At the harmonic phonons (r2SCAN+U, with PBEsol+U's Born charges) level, ilmenite-type NiMnO₃ shows a ratio of upper to lower edge of the lowest phonon band gap (r2SCAN+U, 1 if no gap) of 1.1, a zero-point vibrational energy (ZPVE) calculated with r2SCAN+U of 76.7 meV per atom, a vibrational entropy at 298 K (r2SCAN+U) of 73.0 J/(mol K) and a r2SCAN+U harmonic constant-volume heat capacity at 298 K of 89.0 J/(mol K).
According to harmonic phonons (r2SCAN+U, with PBEsol+U's Born charges), Li₂CuCoO₄ (space group Imma) has a ratio of upper to lower edge of the lowest phonon band gap (r2SCAN+U, 1 if no gap) of 1, a zero-point vibrational energy (ZPVE) calculated with r2SCAN+U of 73.7 meV per atom, a vibrational entropy at 298 K (r2SCAN+U) of 113.6 J/(mol K) and a r2SCAN+U harmonic constant-volume heat capacity at 298 K of 146.4 J/(mol K).
At the r2SCAN+U, harmonic level, rutile chromium(IV) oxide (CrO2) shows a ratio of upper to lower edge of the lowest phonon band gap (r2SCAN+U, 1 if no gap) of 1, a zero-point vibrational energy (ZPVE) calculated with r2SCAN+U of 78.2 meV per atom and a vibrational entropy at 298 K (r2SCAN+U) of 40.5 J/(mol K). In the lab, CrO2 (P42/mnm) shows a standard entropy of 51 J/(mol K) (298 K).
According to r2SCAN+U, harmonic, Li₄WO₅ (space group Cc) has a ratio of upper to lower edge of the lowest phonon band gap (r2SCAN+U, 1 if no gap) of 1.01, a zero-point vibrational energy (ZPVE) calculated with r2SCAN+U of 73.6 meV per atom and a vibrational entropy at 298 K (r2SCAN+U) of 160 J/(mol K).
According to r2SCAN+U, harmonic, Li₂NiO₃ (space group C2/m) has a ratio of upper to lower edge of the lowest phonon band gap (r2SCAN+U, 1 if no gap) of 1, a zero-point vibrational energy (ZPVE) calculated with r2SCAN+U of 79.9 meV per atom and a vibrational entropy at 298 K (r2SCAN+U) of 76.8 J/(mol K).
At the r2SCAN+U, harmonic level, lithium nickel dioxide (LiNiO₂) (space group P2₁/c) shows a ratio of upper to lower edge of the lowest phonon band gap (r2SCAN+U, 1 if no gap) of 1, a zero-point vibrational energy (ZPVE) calculated with r2SCAN+U of 70.4 meV per atom and a vibrational entropy at 298 K (r2SCAN+U) of 61.2 J/(mol K).
At the r2SCAN+U, harmonic level, Ac₂CoGaO₆ (space group Fm3̄m) (element: Ac) shows a ratio of upper to lower edge of the lowest phonon band gap (r2SCAN+U, 1 if no gap) of 1.02, a zero-point vibrational energy (ZPVE) calculated with r2SCAN+U of 58.1 meV per atom, a vibrational entropy at 298 K (r2SCAN+U) of 221 J/(mol K), a r2SCAN+U harmonic constant-volume heat capacity at 298 K of 201 J/(mol K), a r2SCAN+U frequency of the octahedral tilting mode (imaginary modes shown as negative) of 12 cm⁻¹ and an Ac-projected mean phonon frequency from r2SCAN+U of 106 cm⁻¹.